Calculated properties

r2SCAN predicts that ZrTiRh4Zn2 [P4/mmm] (remark: metallic, and in good metals electrons carry most of the heat) has a Pugh ratio (K/G) of 2.43, a longitudinal wave velocity of 5.66 km s⁻¹, a speed of sound (transverse waves) of 2.92 km s⁻¹, an average acoustic velocity of 3.27 km s⁻¹, a Debye temp. of 398 K and a minimum lattice thermal conductivity of 1.1 W/mK.

r2SCAN predicts that Zr7S12 [P-1] (remark: metallic, and in good metals electrons carry most of the heat) has a Pugh ratio (K/G) of 1.55, a longitudinal wave velocity of 5.11 km s⁻¹, a speed of sound (transverse waves) of 3.01 km s⁻¹, an average acoustic velocity of 3.33 km s⁻¹, a Debye temp. of 353 K and a minimum lattice thermal conductivity of 0.79 W/mK.

r²SCAN+U predicts that NiTa2O6 [Pbcn] has a Pugh ratio (K/G) of 2.06, a longitudinal wave velocity of 5.78 km s⁻¹, a speed of sound (transverse waves) of 3.14 km s⁻¹, an average acoustic velocity of 3.50 km s⁻¹, a Debye temp. of 466 K and a minimum lattice thermal conductivity of 1.3 W/mK.

r2SCAN gives K2Zn(H2P2O7)2·2H2O [P-1] a Pugh ratio (K/G) of 1.87, a longitudinal wave velocity of 4.19 km s⁻¹, a speed of sound (transverse waves) of 2.34 km s⁻¹, an average acoustic velocity of 2.61 km s⁻¹, a Debye temp. of 344 K and a minimum lattice thermal conductivity of 0.97 W/mK.

r2SCAN predicts that YbZn2 [Imma] (remark: metallic, and in good metals electrons carry most of the heat) has a Pugh ratio (K/G) of 2.03, a longitudinal wave velocity of 3.40 km s⁻¹, a speed of sound (transverse waves) of 1.86 km s⁻¹, an average acoustic velocity of 2.07 km s⁻¹, a Debye temp. of 228 K and a minimum lattice thermal conductivity of 0.54 W/mK.

r2SCAN predicts that YRhAu2 [P4/mmm] (remark: metallic, and in good metals electrons carry most of the heat) has a Pugh ratio (K/G) of 3.01, a longitudinal wave velocity of 3.90 km s⁻¹, a speed of sound (transverse waves) of 1.87 km s⁻¹, an average acoustic velocity of 2.11 km s⁻¹, a Debye temp. of 239 K and a minimum lattice thermal conductivity of 0.62 W/mK.

r2SCAN predicts that BaMgAlSn2 [I-4m2] (remark: metallic, and in good metals electrons carry most of the heat) has a Pugh ratio (K/G) of 2.41, a longitudinal wave velocity of 3.63 km s⁻¹, a speed of sound (transverse waves) of 1.88 km s⁻¹, an average acoustic velocity of 2.10 km s⁻¹, a Debye temp. of 205 K and a minimum lattice thermal conductivity of 0.44 W/mK.

r2SCAN gives RbAuO2 [Cmcm] a Pugh ratio (K/G) of 2.28, a longitudinal wave velocity of 2.92 km s⁻¹, a speed of sound (transverse waves) of 1.54 km s⁻¹, an average acoustic velocity of 1.72 km s⁻¹, a Debye temp. of 183 K and a minimum lattice thermal conductivity of 0.43 W/mK.

r2SCAN gives MnCo2AuN [P4/mmm] (remark: metallic, and in good metals electrons carry most of the heat) a Pugh ratio (K/G) of 2.15, a longitudinal wave velocity of 5.27 km s⁻¹, a speed of sound (transverse waves) of 2.82 km s⁻¹, an average acoustic velocity of 3.15 km s⁻¹, a Debye temp. of 414 K and a minimum lattice thermal conductivity of 1.2 W/mK.

r2SCAN predicts that MnRhIr6 [P4/mmm] (remark: metallic, and in good metals electrons carry most of the heat) has a Pugh ratio (K/G) of 1.65, a longitudinal wave velocity of 5.40 km s⁻¹, a speed of sound (transverse waves) of 3.13 km s⁻¹, an average acoustic velocity of 3.47 km s⁻¹, a Debye temp. of 429 K and a minimum lattice thermal conductivity of 1.1 W/mK.

r2SCAN predicts that CaScMg [P4/nmm] (remark: metallic, and in good metals electrons carry most of the heat) has a Pugh ratio (K/G) of 1.38, a longitudinal wave velocity of 5.52 km s⁻¹, a speed of sound (transverse waves) of 3.35 km s⁻¹, an average acoustic velocity of 3.70 km s⁻¹, a Debye temp. of 357 K and a minimum lattice thermal conductivity of 0.71 W/mK.

r2SCAN gives Ca3AgGa3 [C2/m] (remark: metallic, and in good metals electrons carry most of the heat) a Pugh ratio (K/G) of 2.19, a longitudinal wave velocity of 4.22 km s⁻¹, a speed of sound (transverse waves) of 2.25 km s⁻¹, an average acoustic velocity of 2.51 km s⁻¹, a Debye temp. of 258 K and a minimum lattice thermal conductivity of 0.58 W/mK.

r2SCAN predicts that PdCu4 [P4_2/m] (remark: metallic, and in good metals electrons carry most of the heat) has a Pugh ratio (K/G) of 3.29, a longitudinal wave velocity of 4.90 km s⁻¹, a speed of sound (transverse waves) of 2.28 km s⁻¹, an average acoustic velocity of 2.57 km s⁻¹, a Debye temp. of 332 K and a minimum lattice thermal conductivity of 0.99 W/mK.

r²SCAN+rVV10 gives La5As4Se [Immm] (remark: metallic, and in good metals electrons carry most of the heat) a Pugh ratio (K/G) of 1.66, a longitudinal wave velocity of 4.64 km s⁻¹, a speed of sound (transverse waves) of 2.68 km s⁻¹, an average acoustic velocity of 2.98 km s⁻¹, a Debye temp. of 288 K and a minimum lattice thermal conductivity of 0.59 W/mK.

r2SCAN gives Ag2ZnGa [Imm2] (remark: metallic, and in good metals electrons carry most of the heat) a Pugh ratio (K/G) of 2.62, a longitudinal wave velocity of 4.03 km s⁻¹, a speed of sound (transverse waves) of 2.02 km s⁻¹, an average acoustic velocity of 2.27 km s⁻¹, a Debye temp. of 267 K and a minimum lattice thermal conductivity of 0.70 W/mK.

r2SCAN gives Ba4Ca3Mg [P4/mmm] (remark: metallic, and in good metals electrons carry most of the heat) a Pugh ratio (K/G) of 1.98, a longitudinal wave velocity of 2.76 km s⁻¹, a speed of sound (transverse waves) of 1.52 km s⁻¹, an average acoustic velocity of 1.69 km s⁻¹, a Debye temp. of 135 K and a minimum lattice thermal conductivity of 0.23 W/mK.

r²SCAN+rVV10 predicts that Ho4Sb3 [I-43d] (remark: metallic, and in good metals electrons carry most of the heat) has a Pugh ratio (K/G) of 2.14, a longitudinal wave velocity of 3.69 km s⁻¹, a speed of sound (transverse waves) of 1.98 km s⁻¹, an average acoustic velocity of 2.21 km s⁻¹, a Debye temp. of 220 K and a minimum lattice thermal conductivity of 0.48 W/mK.

r2SCAN gives Nb2V2W [Cmcm] (remark: metallic, and in good metals electrons carry most of the heat) a Pugh ratio (K/G) of 3.05, a longitudinal wave velocity of 5.12 km s⁻¹, a speed of sound (transverse waves) of 2.45 km s⁻¹, an average acoustic velocity of 2.75 km s⁻¹, a Debye temp. of 327 K and a minimum lattice thermal conductivity of 0.89 W/mK.

r2SCAN predicts that YScAg4 [P4/mmm] (remark: metallic, and in good metals electrons carry most of the heat) has a Pugh ratio (K/G) of 2.45, a longitudinal wave velocity of 4.20 km s⁻¹, a speed of sound (transverse waves) of 2.16 km s⁻¹, an average acoustic velocity of 2.42 km s⁻¹, a Debye temp. of 266 K and a minimum lattice thermal conductivity of 0.65 W/mK.

r2SCAN predicts that SrCa2MgPd [P4/mmm] (remark: metallic, and in good metals electrons carry most of the heat) has a Pugh ratio (K/G) of 1.90, a longitudinal wave velocity of 4.10 km s⁻¹, a speed of sound (transverse waves) of 2.28 km s⁻¹, an average acoustic velocity of 2.54 km s⁻¹, a Debye temp. of 234 K and a minimum lattice thermal conductivity of 0.46 W/mK.

r2SCAN gives Y2Ni3Si [P6_3/mmc] (remark: metallic, and in good metals electrons carry most of the heat) a Pugh ratio (K/G) of 1.92, a longitudinal wave velocity of 5.60 km s⁻¹, a speed of sound (transverse waves) of 3.10 km s⁻¹, an average acoustic velocity of 3.46 km s⁻¹, a Debye temp. of 413 K and a minimum lattice thermal conductivity of 1.1 W/mK.

r2SCAN predicts that double perovskite Sr2ScTaO6 [P2_1/c] has a Pugh ratio (K/G) of 1.81, a longitudinal wave velocity of 6.74 km s⁻¹, a speed of sound (transverse waves) of 3.80 km s⁻¹, an average acoustic velocity of 4.23 km s⁻¹, a Debye temp. of 535 K and a minimum lattice thermal conductivity of 1.4 W/mK.

r²SCAN+U gives Mn2FeSnO6 [P1] a Pugh ratio (K/G) of 2.49, a longitudinal wave velocity of 6.96 km s⁻¹, a speed of sound (transverse waves) of 3.56 km s⁻¹, an average acoustic velocity of 3.99 km s⁻¹, a Debye temp. of 533 K and a minimum lattice thermal conductivity of 1.6 W/mK.

r2SCAN predicts that FePdPtCu [I-4m2] (remark: metallic, and in good metals electrons carry most of the heat) has a Pugh ratio (K/G) of 2.65, a longitudinal wave velocity of 4.85 km s⁻¹, a speed of sound (transverse waves) of 2.43 km s⁻¹, an average acoustic velocity of 2.72 km s⁻¹, a Debye temp. of 340 K and a minimum lattice thermal conductivity of 0.95 W/mK.

r2SCAN predicts that Sr2Y2Sn2S [I4/mmm] (remark: metallic, and in good metals electrons carry most of the heat) has a Pugh ratio (K/G) of 1.54, a longitudinal wave velocity of 4.42 km s⁻¹, a speed of sound (transverse waves) of 2.61 km s⁻¹, an average acoustic velocity of 2.89 km s⁻¹, a Debye temp. of 269 K and a minimum lattice thermal conductivity of 0.52 W/mK.

r²SCAN+U gives LiCo2O4 [C2/c] a Pugh ratio (K/G) of 2.00, a longitudinal wave velocity of 7.38 km s⁻¹, a speed of sound (transverse waves) of 4.05 km s⁻¹, an average acoustic velocity of 4.51 km s⁻¹, a Debye temp. of 645 K and a minimum lattice thermal conductivity of 2.0 W/mK.

r²SCAN+rVV10 predicts that Mg4CdSe5 [P3m1] has a Pugh ratio (K/G) of 3.18, a longitudinal wave velocity of 4.38 km s⁻¹, a speed of sound (transverse waves) of 2.06 km s⁻¹, an average acoustic velocity of 2.32 km s⁻¹, a Debye temp. of 232 K and a minimum lattice thermal conductivity of 0.53 W/mK.

r2SCAN gives KZnBe3F9 [P-6c2] a Pugh ratio (K/G) of 2.22, a longitudinal wave velocity of 5.51 km s⁻¹, a speed of sound (transverse waves) of 2.92 km s⁻¹, an average acoustic velocity of 3.27 km s⁻¹, a Debye temp. of 415 K and a minimum lattice thermal conductivity of 1.2 W/mK.

r2SCAN gives Ti3Ta2B6 [Cmmm] (remark: metallic, and in good metals electrons carry most of the heat) a Pugh ratio (K/G) of 1.16, a longitudinal wave velocity of 8.15 km s⁻¹, a speed of sound (transverse waves) of 5.16 km s⁻¹, an average acoustic velocity of 5.68 km s⁻¹, a Debye temp. of 779 K and a minimum lattice thermal conductivity of 2.2 W/mK.

r2SCAN predicts that Ta3Nb3Rh2 [Pmm2] (remark: metallic, and in good metals electrons carry most of the heat) has a Pugh ratio (K/G) of 2.13, a longitudinal wave velocity of 5.41 km s⁻¹, a speed of sound (transverse waves) of 2.91 km s⁻¹, an average acoustic velocity of 3.25 km s⁻¹, a Debye temp. of 376 K and a minimum lattice thermal conductivity of 0.94 W/mK.

r2SCAN gives Co4RuGa5 [P4/mmm] (remark: metallic, and in good metals electrons carry most of the heat) a Pugh ratio (K/G) of 1.81, a longitudinal wave velocity of 5.75 km s⁻¹, a speed of sound (transverse waves) of 3.25 km s⁻¹, an average acoustic velocity of 3.61 km s⁻¹, a Debye temp. of 468 K and a minimum lattice thermal conductivity of 1.3 W/mK.

r²SCAN+rVV10 predicts that GaSnSe2 [I4/mcm] (remark: metallic, and in good metals electrons carry most of the heat) has a Pugh ratio (K/G) of 2.75, a longitudinal wave velocity of 3.29 km s⁻¹, a speed of sound (transverse waves) of 1.63 km s⁻¹, an average acoustic velocity of 1.83 km s⁻¹, a Debye temp. of 184 K and a minimum lattice thermal conductivity of 0.41 W/mK.